diamond cubic silicon in Fd-3m, nearest-neighbor Vac_Si–Au_Si pair
functional: HSE
association energy (Au_Si′ + Vac_Si^× -> (Au_Si–Vac_Si)′, positive if bound): 3.86 eV

Ti3Fe5P4 (titanium iron phosphide) in Pm
functional: r²SCAN
volume per atom: 12 Å³ per atom

Y-Sc-Ag compound Y5ScAg6 in Cmmm
functional: r²SCAN
average interband ε₂ between 800 and 2500 nm: 28

C17H18O4S in P2_1
functional: r²SCAN+rVV10
V_zz(S): 6.98 ×10²¹ V/m²
electric field gradient asymmetry η at the sulfur nucleus: 0.28
magnitude of the S quadrupole coupling constant: 11.7 MHz
highest zero-field quadrupole resonance frequency of the S nuclei: 5.93 MHz

rhombohedral Al4C3 in R-3m
functional: r²SCAN
Fröhlich binding energy for holes: 108 meV
Fröhlich polaron binding energy E_p (electron): 53 meV

CuPtSe4 in P2/m
functional: r²SCAN
G-modulus: 26.4 GPa
Young's modulus: 63.8 GPa
Poisson's coefficient ν: 0.21
density: 7.64 g/cm^3
bulk modulus B: 26.8 GPa
universal elastic anisotropy index: 2.4

Mn-Al compound MnAl2 in P6/mmm
functional: HSE
remark: not the ground state
lowest optical phonon frequency at Γ (imaginary shown as negative): -28.96 cm⁻¹

CsY3F10 (cesium yttrium fluoride) in Fm-3m
functional: DD-r²SCANH with spin-orbit coupling
smallest vertical gap relative to the band gap E_g, both from DD-r2SCANH: 0.00 eV